When Mg$_4$O$_3$(OH)$_2$ (space group P-3m1, no. 164) is calculated with r2SCAN+rVV10, the unit cell volume is 93.72 Å³ and the number of formula units Z is 1.

When V$_2$CAl (space group R-3m, no. 166) is calculated with DFT (r2SCAN), the cell volume (hexagonal axes) is 144.9 Å³, the number of formula units Z is 3 and the volume per atom is 12.07 Å³.

When the magnesium mercury lead phosphide MgHgPb$_2$P$_4$ (space group I-4, no. 82) is calculated with hybrid DFT (HSE06), the cell volume is 423.0 Å³ and the number of atoms in the cell is 16.

When the barium gold gallium germanide BaAuGaGe$_2$ (space group I-4m2, no. 119) is calculated with DFT (PBEsol), the conventional cell volume (Z = 2) is 221.0 Å³ and the volume per atom is 22.10 Å³.

When L21 Pd$_2$TiSn is calculated with vdW-DF2, the unit-cell volume (Z = 4) is 293.9 Å³.

We ran r2SCAN+D4+SOC on HgMg$_3$SeTe$_3$ (space group Amm2, no. 38) and found that its conventional cell volume is 507.7 Å³, its number of formula units Z is 2 and its volume per atom is 31.73 Å³.

When the Pd-Ir-Ag compound Pd$_5$IrAg$_2$ (space group P2/m, no. 10) is calculated with DFT (r2SCAN), the volume of the unit cell is 122.2 Å³ and the number of atoms in the cell is 8.

When Zn2SSe (space group R-3m) is calculated with DFT (LDA), the cell volume (hexagonal axes) is 199.2 Å³ and the number of formula units Z is 3.